HSE06 + SOC run on In0.75Ga0.25P/AlAs0.5Sb0.5 on InP(110) finished: conduction band step from In0.75Ga0.25P to AlAs0.5Sb0.5 = 0.627 eV, valence band step from AlAs0.5Sb0.5 to In0.75Ga0.25P = -0.369 eV, calculated band gap Eg of In0.75Ga0.25P = 1.26 eV, calculated band gap Eg of AlAs0.5Sb0.5 = 1.52 eV
r2SCAN+U run on NiMn2O6 (space group P-31m), at 600 K finished: phonon frequency at 50% of cumulative κ_lat (grain size 100 nm) = 129 cm-1, phonon frequency at 90% of cumulative κ_lat (grain size 100 nm) = 306 cm-1
HSE06 + SOC run on orthorhombic AuAlTe2 (gold aluminum telluride) (space group Pccm) finished: 900 K thermoelectric power (TEP) without doping = -151 μV/K
DFT (r2SCAN) run on Mg2TiPd9 (space group P4/mmm), Sc substituting for Ti, 1 in 4 finished: unit-cell edge length a = 3.925 Å, lattice constant c = 11.79 Å, average distance from the dopant site to its 12 nearest neighbors = 2.786 Å, ΔV/V (per-atom volumes) = 0.524 %
r2SCAN + SOC run on CoNi2Pt8 (space group C2/m) finished: spin magnetisation = 0.50 T
r2SCAN+U run on rhombohedral Li2SrVCl6 (lithium strontium vanadium chloride) (space group R3) finished: energy above the convex hull = 53 meV per atom, crystallographic density Dx = 2.66 g cm⁻³
DFT (r2SCAN) run on tetragonal Hf-Nb-Al compound Hf2NbAl (space group P4/mmm) finished: principal component of the electric field gradient at the hafnium site = -11.4 ×10²¹ V/m², hafnium electric field gradient (EFG) asymmetry parameter = 0.64, absolute value of eQV_zz/h at the hafnium nucleus = 931 MHz, highest Hf NQR frequency = 191 MHz, principal component of the electric field gradient at the niobium site = -2.48 ×10²¹ V/m², niobium electric field gradient (EFG) asymmetry parameter = 0.62
DFT (r2SCAN) run on rhombohedral Rb2PaTe3O12 (space group R-3m) finished: Te 5s orbital occupancy per atom = 0.8, barycentre of the filled part of the Te 5s band referenced to the Fermi energy = -11.10 eV, Te 5p orbital occupancy per atom = 1.2, barycentre of the filled part of the Te 5p band referenced to the Fermi energy = -7.86 eV, O 2p orbital occupancy per atom = 4.8, barycentre of the filled part of the O 2p band referenced to the Fermi energy = -4.65 eV
DFT (r2SCAN) run on tetragonal CrPd5Sb (chromium palladium antimonide) (space group P4/mmm), 121Sb Mössbauer parameters finished: isomer shift at Sb nuclei (InSb standard) = 1.58 mm/s, Sb quadrupole coupling constant = 1.83 mm/s, principal component of the electric field gradient at the antimony site = -4.18 ×10²¹ V/m², antimony electric field gradient (EFG) asymmetry parameter = 0.00
PET-MAD-S 1.6 (machine-learned potential) run on monoclinic Rb2PdSSe (space group C2/m), ordering with C2/m symmetry, 50% of pairs unlike finished: GH = 16.96 GPa, polycrystalline Young's modulus (Hill) = 43.50 GPa, maximum phonon frequency at Γ (simulation cell) = 298.8 cm-1, relative energy vs. Imm2 ordering = -1.303 meV per atom, Poisson's ratio from the Hill-averaged bulk and shear moduli = 0.283, isotropic aggregate VP = 3.475 km/s
SevenNet-l3i5 (machine-learned potential) run on tetragonal Pd-Ni-Ga-Al compound PdNiGaAl (space group P4mm) (remark: doubtful: it relaxed to a cell whose proportions differ from the given one's by over 8%) finished: V/N = 13.6 Å³/atom
v2-sregTM run on tetragonal Y3CBi (space group P4/mbm), (1 0 0) surface plane, 3.4-Å-thick slab finished: DOS within ~0.2 eV of EF = 0.940 states/eV per atom